Simulation summary

crystal & space group & case & functional & remark & result \\
\hline
tetragonal SrPt$_3$As & P4mm & - & r2SCAN & - & E$_{hull}$ 27 meV/atom; E$_{coh}$ per atom 5.12 eV/atom; electronic density of states at the Fermi level N(E$_F$) 0.62 per eV per atom; Sommerfeld parameter γ from the bare DOS at E$_F$ 7.25 mJ/(mol K²); crystal density 12.83 g/cm3; formation energy per atom including spin-orbit coupling -0.742 eV/atom \\
tetragonal TbCrSi & P4/nmm & - & r2SCAN, harmonic, at constant volume & - & isochoric heat capacity at 298 K from r2SCAN harmonic lattice dynamics 69.3 J/(mol K) \\
triclinic Pd$_{13}$Si$_2$ & P-1 & - & r2SCAN & - & E$_{hull}$ 33 meV/atom; E$_{coh}$ per atom 4.47 eV/atom; electronic density of states at the Fermi level N(E$_F$) 0.53 per eV per atom; Sommerfeld parameter γ from the bare DOS at E$_F$ 18.9 mJ/(mol K²); crystal density 10.84 g/cm3 \\
hexagonal ZrSn$_2$ & P6$_2$22 & - & r2SCAN & - & E$_{hull}$ 7 meV/atom; E$_{coh}$ per atom 4.50 eV/atom; electronic density of states at the Fermi level N(E$_F$) 0.43 per eV per atom; Sommerfeld parameter γ from the bare DOS at E$_F$ 3.03 mJ/(mol K²); crystal density 8.00 g/cm3; formation energy per atom including spin-orbit coupling -0.427 eV/atom \\
TmTc2 & P63/mmc & - & r2SCAN & - & E$_{hull}$ 0.0 meV/atom; electronic density of states at the Fermi level N(E$_F$) 1.11 per eV per atom; Sommerfeld parameter γ from the bare DOS at E$_F$ 7.83 mJ/(mol K²); crystal density 11.33 g/cm3 \\
orthorhombic ScV$_2$N & Cmmm & - & PBEsol+DMFT & - & electronic specific heat coefficient C$_{el}$/T 10.436 mJ/(mol K²) \\
Mg3ZrNi8 & R3m & - & r2SCAN & - & E$_{hull}$ 4 meV/atom; E$_{coh}$ per atom 4.27 eV/atom; electronic density of states at the Fermi level N(E$_F$) 0.73 per eV per atom; Sommerfeld parameter γ from the bare DOS at E$_F$ 20.6 mJ/(mol K²); crystal density 6.76 g/cm3 \\
tetragonal MoPd$_5$Au$_4$ & P4/mmm & - & r2SCAN & - & E$_{hull}$ 11 meV/atom; E$_{coh}$ per atom 4.07 eV/atom; electronic density of states at the Fermi level N(E$_F$) 0.53 per eV per atom; Sommerfeld parameter γ from the bare DOS at E$_F$ 12.4 mJ/(mol K²); crystal density 14.78 g/cm3; formation energy per atom including spin-orbit coupling -0.097 eV/atom \\
tetragonal Sr$_2$Au$_4$ZnGa$_3$ & P-4m2 & - & r2SCAN & - & E$_{hull}$ 0.0 meV/atom; E$_{coh}$ per atom 3.35 eV/atom; electronic density of states at the Fermi level N(E$_F$) 0.49 per eV per atom; Sommerfeld parameter γ from the bare DOS at E$_F$ 11.6 mJ/(mol K²); crystal density 9.63 g/cm3; formation energy per atom including spin-orbit coupling -0.637 eV/atom \\
tetragonal VPt$_7$Ge$_2$ & I4/mmm & - & PBEsol+DMFT & - & electronic specific heat coefficient C$_{el}$/T 26.56 mJ/(mol K²) \\
monoclinic SrP$_3$ & C2/m & - & r2SCAN & - & C$_V$ at 50 K 22.4 J/(mol K); C$_V$ at 100 K 48.8 J/(mol K); C$_V$ at 200 K 77.2 J/(mol K); C$_V$ at 298 K 88.0 J/(mol K); C$_V$ at 600 K 96.4 J/(mol K); C$_V$ at 1000 K 98.4 J/(mol K) \\
monoclinic CsRhTiS$_3$ & P2$_1$/m & - & r2SCAN & - & E$_{hull}$ 83 meV/atom; E$_{coh}$ per atom 4.52 eV/atom; electronic density of states at the Fermi level N(E$_F$) 0.35 per eV per atom; Sommerfeld parameter γ from the bare DOS at E$_F$ 4.98 mJ/(mol K²); crystal density 4.49 g/cm3 \\
tetragonal SrNi$_4$Ga$_2$ & I4/mcm & - & PBEsol+DMFT & - & electronic specific heat coefficient C$_{el}$/T 20.636 mJ/(mol K²) \\
L12 TiCo3 & Pm-3m & -1.5% biaxial strain in the (110) plane & PBEsol+DMFT & - & electronic specific heat coefficient C$_{el}$/T 21.096 mJ/(mol K²) \\
hexagonal Co$_4$PtNi & P6/mmm & (11-20)-oriented surface, thickness t = 4.0 Å & PBEsol+DMFT & - & electronic specific heat coefficient C$_{el}$/T 258.24 mJ/(mol K²) \\
tetragonal TaW$_7$ & P4/mmm & - & r2SCAN & - & E$_{hull}$ 2 meV/atom; E$_{coh}$ per atom 8.02 eV/atom; electronic density of states at the Fermi level N(E$_F$) 0.31 per eV per atom; Sommerfeld parameter γ from the bare DOS at E$_F$ 5.92 mJ/(mol K²); crystal density 18.9 g/cm3; formation energy per atom including spin-orbit coupling -0.055 eV/atom \\
rhombohedral calcium nitride bromide (Ca2NBr) & R-3m & - & r2SCAN & - & C$_V$ at 50 K 20.4 J/(mol K); C$_V$ at 100 K 51.2 J/(mol K); C$_V$ at 200 K 79.6 J/(mol K); C$_V$ at 298 K 89.6 J/(mol K); C$_V$ at 600 K 96.8 J/(mol K); C$_V$ at 1000 K 98.8 J/(mol K) \\
rhombohedral CsSmS$_2$ & R-3m & - & r2SCAN+rVV10 & - & C$_V$ at 50 K 37.6 J/(mol K); C$_V$ at 100 K 68.0 J/(mol K); C$_V$ at 200 K 89.2 J/(mol K); C$_V$ at 298 K 94.8 J/(mol K); C$_V$ at 600 K 98.4 J/(mol K); C$_V$ at 1000 K 99.2 J/(mol K) \\
orthorhombic HfCoSi$_3$ & Cmmm & - & PBEsol+DMFT & - & electronic specific heat coefficient C$_{el}$/T 3.665 mJ/(mol K²) \\
Co3Ni5 & P4/mmm & - & PBEsol+DMFT & - & electronic specific heat coefficient C$_{el}$/T 169.20 mJ/(mol K²) \\
Si$_{24.7}$Ca$_{10.9}$B$_{6.3}$O$_{35.5}$N$_{22.7}$ glass & - & - & r2SCAN+rVV10 & a learned potential made the glass & vibrational entropy S$_{vib}$ at 300 K 1.71 k_B per atom; zero-point energy (ZPE) 101 meV/atom \\
orthorhombic ZrMoN$_2$ & Pmmn & - & PBEsol+DMFT & - & electronic specific heat coefficient C$_{el}$/T 6.952 mJ/(mol K²) \\
NiIn with 6/12 substitution of Ni atoms by Au and 5/12 substitution of In atoms by Zn & - & - & r2SCAN & it fails the test of stability & reaction volume change ΔV/V$_0$ (elements → compound) 2.69 %; enthalpy of formation -0.187 eV/atom; energy relative to competing phases 0.063 eV/atom \\
trigonal MgGeTeO$_6$ & P-31c & - & r2SCAN & - & S$_{vib}$(50 K) 5.4 J/(mol K); S$_{vib}$(100 K) 24.3 J/(mol K); S$_{vib}$(200 K) 80.1 J/(mol K); S$_{vib}$(298 K) 134.1 J/(mol K); S$_{vib}$(600 K) 261.9 J/(mol K); S$_{vib}$(1000 K) 369.9 J/(mol K) \\